{"compound": "SnCrNa2I6", "space_group": "R3", "method": "DFT-LDA", "unit-cell volume (hexagonal axes, Z = 3) [Å³]": 1012, "volume per atom [Å³]": 33.73}
{"compound": "NiFe2Hf3", "space_group": "P4/mmm", "method": "PET-OMat-S (machine-learned potential)", "volume of the conventional unit cell [Å³]": 93.68, "number of formula units Z": 1, "volume per atom [Å³]": 15.61}
{"compound": "Hg2Cd2SeS2Te", "space_group": "Pm", "method": "SG4", "unit cell volume (8 atoms) [Å³]": 225.2}
{"compound": "Al2Ir4WMo", "space_group": "P4/mmm", "method": "PET-OMat-S (machine-learned potential)", "conventional cell volume [Å³]": 115.2, "number of formula units Z": 1}
{"compound": "SnSi7", "space_group": "P3m1", "method": "DFT-LDA", "unit-cell volume (8 atoms) [Å³]": 170.6}
{"compound": "RbKNaRhH6", "space_group": "P3m1", "method": "GGA-PBEsol", "unit cell volume [Å³]": 169.8, "number of atoms in the cell": 10}
{"compound": "Bi2LaSb2", "space_group": "Cmcm", "method": "PET-OMat-S (machine-learned potential)", "unit cell volume [Å³]": 617.0, "number of formula units Z": 4, "volume per atom [Å³]": 30.85}
{"compound": "AlMnCu2 Heusler alloy", "method": "r²SCAN0", "unit-cell volume [Å³]": 215.8, "number of formula units Z": 4}
{"compound": "chalcopyrite InAgSe2", "space_group": "I-42d", "method": "r2SCAN meta-GGA", "volume of the conventional unit cell [Å³]": 449.1, "number of formula units Z": 4}
{"compound": "TaLuS4", "space_group": "C2/c", "method": "HSE06 hybrid DFT", "volume of the unit cell [Å³]": 504.8, "number of atoms in the cell": 24, "volume per atom [Å³]": 21.03}
{"compound": "GaNa3P2", "space_group": "Ibam", "method": "r2SCAN meta-GGA", "volume of the conventional unit cell (Z = 4) [Å³]": 541.4}
{"compound": "GaIn5NAs5", "space_group": "P3m1", "method": "GGA-PBEsol", "volume of the unit cell (12 atoms) [Å³]": 305.2, "volume per atom [Å³]": 25.44}
{"compound": "TaYSrBaO6", "space_group": "F-43m", "method": "GGA-PBE", "unit cell volume (40 atoms) [Å³]": 607.3}
{"compound": "CuLaOSe", "space_group": "P4/nmm", "method": "r²SCAN+rVV10", "cell volume V [Å³]": 142.7, "number of atoms in the cell": 8}
{"compound": "A15 Mo3Si", "space_group": "Pm-3n", "method": "vdW-DF-cx", "unit cell volume [Å³]": 115.7, "number of atoms in the cell": 8}
{"compound": "CuHf2Si3", "space_group": "Amm2", "method": "r2SCAN meta-GGA", "unit cell volume [Å³]": 376.8, "number of formula units Z": 4}